Computed values

compound  symmetry  functional  theoretical least direct gap with spin-orbit coupling [eV]
SbH3C2O4F6  Cc, monoclinic  r2SCAN+rVV10  3.89